DFT results

When O1-cobalt(IV) oxide (space group P-3m1, no. 164) (u: 10.0, double counting: following, kelvin: 600) is calculated with PBEsol+DMFT at 600 K with U = 10 eV, paramagnetic, the paramagnetic DMFT band gap is 0.0 eV, the DMFT mass enhancement 1/Z is 2.10, the Sommerfeld coefficient γ per formula unit from DMFT is 20.6 mJ/(mol K²), the maximum single-axis long-lived local moment of the paramagnetic phase from DMFT is 0.70 Bohr magnetons and the largest equal-time local moment along one axis in DMFT is 1.59 Bohr magnetons.
When Ti2Mn3Ge (space group P6_3/mmc, no. 194) is calculated with PBEsol+DMFT at 600 K with a fixed double counting, paramagnetic, the paramagnetic DMFT band gap is 0.0 eV, the DMFT mass enhancement 1/Z is 2.17, the Sommerfeld coefficient γ per formula unit from DMFT is 34.7 mJ/(mol K²), the largest equal-time local moment along one axis in DMFT is 2.31 Bohr magnetons and the maximum single-axis long-lived local moment of the paramagnetic phase from DMFT is 1.08 Bohr magnetons.
We ran PBEsol+DMFT at 600 K with a fixed double counting, paramagnetic on LaMnGa3 (space group Pm-3m, no. 221) (double counting: fixed, bands: pbesol, kelvin: 600) and found that its paramagnetic DMFT band gap is 0.0 eV, its DMFT mass enhancement 1/Z is 1.60, its Sommerfeld coefficient γ per formula unit from DMFT is 8.6 mJ/(mol K²), its maximum single-axis long-lived local moment of the paramagnetic phase from DMFT is 0.79 Bohr magnetons and its largest equal-time local moment along one axis in DMFT is 2.13 Bohr magnetons.
We ran r2SCAN+DMFT at 600 K with a fixed double counting, paramagnetic on CoPdCu6 (space group Fm-3m) (double counting: fixed, bands: r2scan, kelvin: 600) and found that its paramagnetic DMFT band gap is 0.0 eV, its maximum single-axis long-lived local moment of the paramagnetic phase from DMFT is 1.32 Bohr magnetons and its largest equal-time local moment along one axis in DMFT is 1.69 Bohr magnetons.
We ran PBEsol+DMFT at 600 K with a fixed double counting, paramagnetic on Sr3Ti2VN6 (space group P4/nmm, no. 129) (double counting: fixed, bands: pbesol, kelvin: 600) and found that its paramagnetic DMFT band gap is 0.0 eV, its DMFT mass enhancement 1/Z is 3.42, its Sommerfeld coefficient γ per formula unit from DMFT is 30.5 mJ/(mol K²), its maximum single-axis long-lived local moment of the paramagnetic phase from DMFT is 0.83 Bohr magnetons and its largest equal-time local moment along one axis in DMFT is 1.71 Bohr magnetons.
We ran PBEsol+DMFT at 600 K with a fixed double counting, paramagnetic on Chevrel-phase NaMo6Se8 (double counting: fixed, kelvin: 600) and found that its paramagnetic DMFT band gap is 0.0 eV, its DMFT mass enhancement 1/Z is 1.10, its Sommerfeld coefficient γ per formula unit from DMFT is 25.2 mJ/(mol K²), its maximum single-axis long-lived local moment of the paramagnetic phase from DMFT is 0.10 Bohr magnetons and its largest equal-time local moment along one axis in DMFT is 1.73 Bohr magnetons.
When vanadium(IV) telluride (space group C2/m, no. 12) (double counting: fixed, bands: r2scan, kelvin: 600) is calculated with r2SCAN+DMFT at 600 K with a fixed double counting, paramagnetic, the paramagnetic DMFT band gap is 0.0 eV, the maximum single-axis long-lived local moment of the paramagnetic phase from DMFT is 1.01 Bohr magnetons and the largest equal-time local moment along one axis in DMFT is 2.06 Bohr magnetons.
When NbNiRh2 (space group R-3m, no. 166) (double counting: fixed, kelvin: 600) is calculated with PBEsol+DMFT at 600 K with a fixed double counting, paramagnetic, the paramagnetic DMFT band gap is 0.0 eV, the DMFT mass enhancement 1/Z is 1.37, the Sommerfeld coefficient γ per formula unit from DMFT is 9.4 mJ/(mol K²), the maximum single-axis long-lived local moment of the paramagnetic phase from DMFT is 0.20 Bohr magnetons and the largest equal-time local moment along one axis in DMFT is 1.72 Bohr magnetons.
When Co3CuN (space group Pm-3m) (j: 0.4, double counting: fixed, bands: pbesol, kelvin: 600) is calculated with PBEsol+DMFT at 600 K with J = 0.4 eV and a fixed double counting, paramagnetic, the paramagnetic DMFT band gap is 0.0 eV, the DMFT mass enhancement 1/Z is 1.94, the Sommerfeld coefficient γ per formula unit from DMFT is 73.8 mJ/(mol K²), the maximum single-axis long-lived local moment of the paramagnetic phase from DMFT is 0.52 Bohr magnetons and the largest equal-time local moment along one axis in DMFT is 1.44 Bohr magnetons.
When LuVGe (space group I4/mmm, no. 139) (double counting: fixed, bands: pbesol, kelvin: 600) is calculated with PBEsol+DMFT at 600 K with a fixed double counting, paramagnetic, the paramagnetic DMFT band gap is 0.0 eV, the DMFT mass enhancement 1/Z is 1.95, the Sommerfeld coefficient γ per formula unit from DMFT is 19.6 mJ/(mol K²), the maximum single-axis long-lived local moment of the paramagnetic phase from DMFT is 1.22 Bohr magnetons and the largest equal-time local moment along one axis in DMFT is 2.23 Bohr magnetons.
We ran PBEsol+DMFT at 600 K with a fixed double counting, paramagnetic on ScHf4CoPd14 (space group P4/m, no. 83) (double counting: fixed, bands: pbesol, kelvin: 600) and found that its paramagnetic DMFT band gap is 0.0 eV, its DMFT mass enhancement 1/Z is 1.60, its Sommerfeld coefficient γ per formula unit from DMFT is 29.4 mJ/(mol K²), its maximum single-axis long-lived local moment of the paramagnetic phase from DMFT is 0.64 Bohr magnetons and its largest equal-time local moment along one axis in DMFT is 1.44 Bohr magnetons.
We ran r2SCAN+DMFT at 600 K with a fixed double counting, paramagnetic on ZrMnSi2 (space group Pbam, no. 55) and found that its paramagnetic DMFT band gap is 0.0 eV, its largest equal-time local moment along one axis in DMFT is 2.09 Bohr magnetons and its maximum single-axis long-lived local moment of the paramagnetic phase from DMFT is 0.92 Bohr magnetons.
When manganese tetraboride (space group Im-3m, no. 229) is calculated with PBEsol+DMFT at 600 K with a fixed double counting, paramagnetic, the paramagnetic DMFT band gap is 0.0 eV, the DMFT mass enhancement 1/Z is 1.07, the Sommerfeld coefficient γ per formula unit from DMFT is 3.2 mJ/(mol K²), the DMFT instantaneous local magnetic moment is 1.712 Bohr magnetons and the local magnetic moment at long times in dynamical mean-field theory is 0.07 Bohr magnetons.
We ran r2SCAN+DMFT at 600 K with a fixed double counting, paramagnetic on MnIrSi (space group Pnma, no. 62) (double counting: fixed, kelvin: 600) and found that its paramagnetic DMFT band gap is 0.0 eV and its largest equal-time local moment along one axis in DMFT is 3.49 Bohr magnetons.
When V6Rh7Bi7 (space group R3, no. 146) (double counting: fixed, kelvin: 600) is calculated with PBEsol+DMFT at 600 K with a fixed double counting, paramagnetic, the paramagnetic DMFT band gap is 0.0 eV, the DMFT mass enhancement 1/Z is 1.58, the Sommerfeld coefficient γ per formula unit from DMFT is 68.6 mJ/(mol K²), the maximum single-axis long-lived local moment of the paramagnetic phase from DMFT is 0.65 Bohr magnetons and the largest equal-time local moment along one axis in DMFT is 2.06 Bohr magnetons.
We ran r2SCAN+DMFT at 600 K with a fixed double counting, paramagnetic on Zr4MnCu (space group I422, no. 97) (double counting: fixed, bands: r2scan, kelvin: 600) and found that its paramagnetic DMFT band gap is 0.0 eV, its DMFT mass enhancement 1/Z is 1.40, its Sommerfeld coefficient γ per formula unit from DMFT is 34.8 mJ/(mol K²), its maximum single-axis long-lived local moment of the paramagnetic phase from DMFT is 1.33 Bohr magnetons and its largest equal-time local moment along one axis in DMFT is 2.37 Bohr magnetons.